## Ag7Zn2Ga3 (P2/m)
r²SCAN results
interband part of Im ε(ω) at a photon energy of 3 eV: 7.2
interband part of Im ε(ω) at a photon energy of 5 eV: 3.5

## Ba1 Cu1 S4 Ta1 (No. 11)
r2SCAN+rVV10 results
electron effective mass mn* (density of states): 1.7 m₀
effective density of states for electrons at T = 300 K: 5.5e+19 cm⁻³
splitting between the lowest and second-lowest conduction bands: 0.24 eV
mh: 1.2 m₀
mh* (DOS): 1.7 m₀
effective density of states for holes at T = 300 K: 5.3e+19 cm⁻³

## Al1 Ca5 Mg4 (No. 123)
r2SCAN-L results
average volume per atom: 29.1 Å³ per atom

## Fm-3m LaTe(100) on Cmcm SrSn(111)
r2SCAN+rVV10 results
interfacial work of separation: 0.87 J/m^2
minimum interfacial distance: 3.17 Å
contact potential difference: -0.72 eV

## Bi2 Mg1 O6 Sn1 (No. 146), p-type conduction
r2SCAN + spin-orbit coupling results
absolute Seebeck coefficient S(T = 300 K) at doping level N = 1e+18 cm⁻³: 735 μV K⁻¹
absolute Seebeck coefficient S(T = 300 K) at doping level N = 1e+19 cm⁻³: 537 μV K⁻¹
absolute Seebeck coefficient S(T = 300 K) at doping level N = 1e+20 cm⁻³: 340 μV K⁻¹
absolute Seebeck coefficient S(T = 300 K) at doping level N = 1e+21 cm⁻³: 155 μV K⁻¹

## film of NiSi(001) on SrIn2O4(001)
r2SCAN+rVV10 results
minimum interfacial distance: 1.65 Å
interfacial dipole: 1.10 eV

## Sc2RuSi2 (P4/mbm)
r²SCAN results
real relative permittivity (n² − k²) at 633 nm: 8.4
Im(ε) at 633 nm: 20

## Ba2 Pt1 (No. 166)
r2SCAN+rVV10 results
Ba 5d contribution to N(EF) in states per eV per Ba atom: 0.43
Pt 5d contribution to N(EF) in states per eV per Pt atom: 0.027

## La6ZrO12 (R-3)
r²SCAN results
Drude plasma frequency: 0.58 eV
Fermi velocity vF (rms): 0.83 ×10⁵ m/s
ρ0λ product: 132 ×10⁻¹⁶ Ω m²
ωp,min: 0.55 eV
ħω_p (max): 0.63 eV
best-axis ρλ: 115 ×10⁻¹⁶ Ω m²

## RaMnF5 (P212121)
r2SCAN+U results
net magnetic moment μ: 0.57 μB/atom

## Cd1 Pb2 Se6 Sn3 (No. 12)
PET-MAD-S 1.6 (machine-learned potential) results
average volume per atom: 27.7 Å³ per atom

## Br6 Li4 Zn1 (No. 9)
r2SCAN + spin-orbit coupling results
energy separation of the spin-split valence bands: 0.00 meV
valence-band spin-splitting constant: 0.07 eV Å
SOC-induced conduction-band spin splitting: 0.00 meV